Calculated properties

We ran PBE on the Ni-Al-Sn compound Ni15Al4Sn [P4/mmm] and found that its net magnetisation per formula unit is 3.08 μB.
When Ru2SiO6 [P4_2/mnm] is calculated with r2SCAN, the net magnetisation per formula unit is 0.00 μB.